Q: What does HSE06+D3 give for C6H4Br2S (space group P2_1/c, no. 14) (at 0.5 GPa)?
A: The longest distance from C to its first shell of neighbours is 1.437 Å and the change in volume is -5.197 %.